TiRuFe2O6 (R3, #146) by DFT (PBE) => total spin moment 0.03 μB per formula unit
Ba2Mn2O5 (Ima2, #46) by DFT (r2SCAN) (remark: another spin order may be lower) => total spin moment 8.00 μB per formula unit
V2Re (I4/mmm, #139) by DFT (LDA) => total spin moment 0.00 μB per formula unit
La2Ni2Cl (C2/m, #12) by DFT (r2SCAN) => total spin moment 0.00 μB per formula unit
TaVC2 (R-3m, #166) by r2SCAN+rVV10 => total spin moment 0.00 μB per formula unit
L12 FePd3 by DFT (r2SCAN) => total spin moment 4.45 μB per formula unit
LiPdCu4 (P4/mmm, #123) by DFT (r2SCAN) => total spin moment 0.00 μB per formula unit
Eu3Dy2Si3 (I422, #97) by DFT (r2SCAN) (remark: 4f moments left out) => total spin moment 7.05 μB per formula unit
NaBVO4 (I-4, #82) by HISS (remark: another spin order may be lower) => total spin moment 1.00 μB per formula unit
Ba2CrS4 (Pnma, #62) by DFT (r2SCAN) (remark: the magnetic order is undecided) => total spin moment 2.00 μB per formula unit
NaAuGe (Imm2) by DFT (PBE) => total spin moment 0.00 μB per formula unit
LaAgAl3 (I4mm, #107) by DFT (r2SCAN) => total spin moment 0.00 μB per formula unit
Ba3V2O3S4 (P63) by DFT (r2SCAN) => total spin moment 2.00 μB per formula unit
NaLiLa6Co4Zn2B4 (P4mm) by r2SCAN+rVV10 (remark: the magnetic order is undecided) => total spin moment 0.68 μB per formula unit
Na2CdMnCl6 (R3, #146) by vdW-DF-cx (remark: other calculations of this phase find no net moment) => total spin moment 5.0 μB per formula unit
MgBe2P2 (P-3m1, #164) by DFT (r2SCAN) => total spin moment 0.00 μB per formula unit
KCr2F6 (Cmcm, #63) by DFT (r2SCAN) => total spin moment 0.00 μB per formula unit
LiNiCoO4 (Imma, #74) by DFT (r2SCAN) => total spin moment 0.00 μB per formula unit
RuCoPtAg (Pmmm) by DFT (r2SCAN) (remark: another spin order may be lower) => total spin moment 4.63 μB per formula unit
AgPdF4 (C2/m) by DFT (r2SCAN) => total spin moment 0.00 μB per formula unit
InTiAs2 (P3m1) by RPBE (remark: another spin order may be lower) => total spin moment 0.94 μB per formula unit
ScVSi (Pnma) by DFT (r2SCAN) => total spin moment 0.00 μB per formula unit
barite-type EuSO4 by DFT (r2SCAN) (remark: the magnetic order is undecided) => total spin moment 7.00 μB per formula unit
Sb2SeS2 (R3m, #160) by r2SCAN+rVV10 => total spin moment 0.00 μB per formula unit